DFT results

cristobalite-type BAsO4 in I-4 was studied in DFT (r2SCAN) (remark: without LO-TO splitting), where its highest Γ-point phonon frequency equals 980 cm⁻¹.